DFT results

Calculations on CuSc$_{5}$Te$_{8}$ in F$\bar{4}$3m, cubic with r2SCAN+rVV10 yield a calculated smallest valence-to-conduction band separation at the same k-point of 0.70 eV and a calculated band gap in the presence of spin-orbit coupling of 0.52 eV. With r2SCAN meta-GGA, we obtain for monetite (dicalcium phosphate) in P1, triclinic a shear modulus μ of 42.7 GPa, an E-modulus of 109 GPa, a Poisson's ratio ν of 0.27, a ρ of 2.92 g/cm^3, a bulk modulus −V(∂P/∂V) of 79.4 GPa and a universal anisotropy of 0.41. Experiment gives CaHPO4 (P-1) a density of 2.89 g/cm³. With r2SCAN+rVV10, we obtain for YCu2Te3 in C2/m a density of states at the Fermi level of 0.42 per eV per atom. With r2SCAN with HSE06 band edges, we obtain for the interface between Li and AlSb(110) (remark: this method failed a lab check: a barrier's change between two contacts on one III–V crystal; this method failed a lab check: a barrier's change between two nitrides or other such compounds on Si or Ge) an E$_{c}$ − E$_{F}$ at the interface of 0.22 eV and an E$_{F}$ − E$_{v}$ at the interface of 1.35 eV. With r2SCAN meta-GGA, we obtain for MgN$_{4}$Nb$_{2}$Sc in P2/m, monoclinic an elastic stiffness constant C$_{44}$ of 164 GPa, an elastic stiffness constant C$_{55}$ of 162 GPa, an elastic stiffness constant C$_{66}$ of 158 GPa, an elastic stiffness constant C$_{15}$ of -36.3 GPa, an elastic stiffness constant C$_{25}$ of 37.5 GPa and an elastic stiffness constant C$_{35}$ of -1.2 GPa. With r2SCAN meta-GGA, we obtain for strontium sulfate (SrSO$_{4}$) in Pnma, orthorhombic a hull distance of 43 meV/atom, a cohesive energy per atom of 5.07 eV atom⁻¹ and a ρ of 3.62 g/cm^3. Experimentally, SrSO4 (Pnma) has a density of 3.96 g/cm³ (288 to 298 K). With r2SCAN+U, we obtain for inverse spinel nickel aluminate in Imma, orthorhombic a valence-band separation E$_{v1}$ − E$_{v2}$ within the VBM spin channel of 0.07 eV. Calculations on Zn on Cu's site in Cu2MgSnTe4 in I-4 (site 2a at 0 0 0) with HSE06 hybrid DFT yield an E(+/0) - E$_{VBM}$ of 0.69 eV and an E$_{CBM}$ - E(+/0) of 0.02 eV. Calculations on C$_{9}$H$_{14}$N$_{2}$O$_{2}$ in P2$_{1}$, monoclinic with r2SCAN+rVV10 yield a hull distance of 121 meV/atom, a cohesive energy per atom of 4.62 eV atom⁻¹ and a ρ of 1.39 g/cm^3. Calculations on Ag$_{5}$Ni$_{3}$ in P2/m, monoclinic with MACE-MPA-0 (machine-learned potential) yield a softest optical mode frequency at q = 0 (negative if unstable) of 45.85 1/cm. Calculations on CuGaLaNi in R3m, rhombohedral with r2SCAN meta-GGA yield a calculated band gap E$_{g}$ of 0.0 eV. Calculations on CsRb$_{3}$S$_{2}$ in P$\bar{4}$m2, tetragonal with r2SCAN+rVV10 yield a m$_{e}$* of 0.36 m_e. Calculations on NiP$_{3}$W$_{2}$ (100) in C2/m, monoclinic (top layer P, then W$_{2}$P) with r2SCAN meta-GGA yield a work function of 4.7 eV. Calculations on tetragonal GeMn$_{3}$ with r2SCAN meta-GGA (remark: without LO-TO splitting) yield an ω$_{max}$(Γ) of 277 1/cm. With r2SCAN+rVV10, we obtain for K$_{2}$SrTe$_{4}$Zr in P2/m, monoclinic a hull distance of 28 meV/atom, a cohesive energy per atom of 3.87 eV atom⁻¹, a ρ of 4.49 g/cm^3 and a formation energy E$_{f}$ calculated with spin–orbit coupling (SOC) of -1.387 eV atom⁻¹. Calculations on electrons as charge carriers in CuInSTe in I2$_{1}$2$_{1}$2$_{1}$, orthorhombic with r2SCAN + spin-orbit coupling (remark: The undoped crystal's own electrons and holes change the coefficient by 10 μV/K or more up to 10¹⁸ per cm³ at 600 K and up to 10¹⁹ at 900 K, and the second set's often at heavier doping and lower temperature too. Those values hang on the gap, and on giving electrons and holes the same relaxation time. r2SCAN usually makes a gap too narrow. HSE06 gives these bands a gap of 0.71 eV) yield a maximum power factor divided by relaxation time at 300 K of 0.92 ×10¹⁰ W/(m K² s), a maximum power factor divided by relaxation time at 600 K of 5.1 ×10¹⁰ W/(m K² s) and a maximum power factor divided by relaxation time at 900 K of 13 ×10¹⁰ W/(m K² s). Calculations on tetragonal YSi$_{2}$(001) deposited on tetragonal LaCuOSe(101), coincidence cell 3 with r2SCAN+rVV10 (remark: this method failed a lab check: work of separation) yield a separation work of 1.27 J m-2. With r2SCAN meta-GGA, we obtain for Zn3Ga5 in R-3m a closest Ga–Ga contact distance of 2.68 Å and a shortest Zn–Ga distance of 2.68 Å. Calculations on Ta4GeB in P4/mcc with r2SCAN meta-GGA yield a bulk modulus K of 232 GPa. With optB86b-vdW, we obtain for FeGe$_{2}$Ni in P6/mmm, hexagonal ((2,2) superlattice) (remark: doubtful: it includes the strain energy of another functional's geometry) a ΔH$_{f}$ of -0.2 eV atom⁻¹. Calculations on Va$_{\mathrm{Te}}$ (q = 0) in Ga$_{2}$Sc$_{5}$Te in Fmmm, orthorhombic (32 atoms per supercell) with DFT-LDA yield an electronic DOS in a window of about ±0.4 eV centered on the Fermi energy of 1.194 states/eV per atom. With r2SCAN meta-GGA, we obtain for CaMgAg in Pnma a one-dimensional r.m.s. amplitude of vibration of calcium atoms at 298 K of 0.119 Å, a one-dimensional r.m.s. amplitude of vibration of magnesium atoms at 298 K of 0.120 Å and a one-dimensional r.m.s. amplitude of vibration of silver atoms at 298 K of 0.122 Å. Calculations on aluminum phosphate (AlPO$_{4}$) in C2, monoclinic with r2SCAN meta-GGA yield an elastic stiffness constant C$_{11}$ of 20.0 GPa, an elastic stiffness constant C$_{12}$ of 5.7 GPa, an elastic stiffness constant C$_{13}$ of 4.6 GPa, an elastic stiffness constant C$_{22}$ of 45.4 GPa, an elastic stiffness constant C$_{23}$ of -5.6 GPa and an elastic stiffness constant C$_{33}$ of 32.1 GPa. With r2SCAN meta-GGA, we obtain for Ba$_{3}$In$_{2}$Si$_{4}$ in C2/m, monoclinic a 450 nm reflectance of 50 %, a 550 nm reflectance of 45 %, a 633 nm reflectance of 46 % and a 650 nm reflectance of 46 %.